DFT results

## LaCu3Al2 in Cmmm
r²SCAN results
E_hull: 0.0 meV atom⁻¹
cohesive energy: 4.20 eV/atom
D(EF): 0.42 per eV per atom
band-structure Sommerfeld coefficient γ_band: 5.88 mJ/(mol K²)
mass per unit volume: 6.30 g/cc

## Zr2AgGa2 in P4/mbm
r²SCAN results
E_hull: 69 meV atom⁻¹
cohesive energy: 4.50 eV/atom
D(EF): 0.53 per eV per atom
band-structure Sommerfeld coefficient γ_band: 6.25 mJ/(mol K²)
mass per unit volume: 7.67 g/cc

## O7STe2 in Pmn21
r2SCAN+rVV10 results
lattice vibrational entropy at 50 K: 20 J/(mol K)
lattice vibrational entropy at 100 K: 61 J/(mol K)
lattice vibrational entropy at 200 K: 138 J/(mol K)
lattice vibrational entropy at 298 K: 200 J/(mol K)
lattice vibrational entropy at 600 K: 340 J/(mol K)
lattice vibrational entropy at 1000 K: 458 J/(mol K)

## Ga3IrY3 in C2/m
r²SCAN results
E_hull: 12 meV atom⁻¹
cohesive energy: 4.83 eV/atom
D(EF): 0.39 per eV per atom
band-structure Sommerfeld coefficient γ_band: 6.44 mJ/(mol K²)
mass per unit volume: 7.23 g/cc
energy of formation including the spin-orbit interaction: -0.830 eV/atom

## Rh5SnZn2 in I4/mmm
r²SCAN results
E_hull: 65 meV atom⁻¹
cohesive energy: 4.52 eV/atom
D(EF): 0.51 per eV per atom
band-structure Sommerfeld coefficient γ_band: 9.60 mJ/(mol K²)
mass per unit volume: 11.16 g/cc
energy of formation including the spin-orbit interaction: -0.340 eV/atom

## chalcopyrite BCuS2
r²SCAN results
constant-volume heat capacity at 50 K: 12.8 J/(mol K)
constant-volume heat capacity at 100 K: 33.2 J/(mol K)
constant-volume heat capacity at 200 K: 62.4 J/(mol K)
constant-volume heat capacity at 298 K: 78.0 J/(mol K)
constant-volume heat capacity at 600 K: 93.2 J/(mol K)
constant-volume heat capacity at 1000 K: 97.2 J/(mol K)

## Co3Cr2Ir3 in Pm
r²SCAN results
E_hull: 64 meV atom⁻¹
cohesive energy: 5.41 eV/atom
D(EF): 0.61 per eV per atom
band-structure Sommerfeld coefficient γ_band: 11.52 mJ/(mol K²)
mass per unit volume: 14 g/cc
energy of formation including the spin-orbit interaction: -0.093 eV/atom

## CrEu2H6 in Fm-3m
r²SCAN results
E_hull: 5 meV atom⁻¹
cohesive energy: 2.93 eV/atom
D(EF): 0.46 per eV per atom
band-structure Sommerfeld coefficient γ_band: 9.72 mJ/(mol K²)
mass per unit volume: 5.95 g/cc

## MnMoRh14 in P4/mmm
r²SCAN results
E_hull: 32 meV atom⁻¹
cohesive energy: 5.42 eV/atom
D(EF): 1.12 per eV per atom
band-structure Sommerfeld coefficient γ_band: 42.2 mJ/(mol K²)
mass per unit volume: 11.96 g/cc

## MnPa2SeS4 in C2/m
r²SCAN results
E_hull: 37 meV atom⁻¹
cohesive energy: 5.44 eV/atom
D(EF): 0.09 per eV per atom
band-structure Sommerfeld coefficient γ_band: 1.76 mJ/(mol K²)
mass per unit volume: 7.11 g/cc
energy of formation including the spin-orbit interaction: -1.654 eV/atom

## B2 HfRu
GGA-PBEsol results
mean linear expansion coefficient α at 300 K: 6.187 10⁻⁶/K
mean Gruneisen parameter ⟨γ⟩ (300 K): 1.660
Cp at 300 K: 48.24 J/(mol K)
entropy at 298.15 K: 67.58 J/(mol K)

## FeNi4Pt7 in P-1
r²SCAN results
E_hull: 59 meV atom⁻¹
cohesive energy: 5.39 eV/atom
D(EF): 0.82 per eV per atom
band-structure Sommerfeld coefficient γ_band: 23.0 mJ/(mol K²)
mass per unit volume: 16.72 g/cc
energy of formation including the spin-orbit interaction: -0.130 eV/atom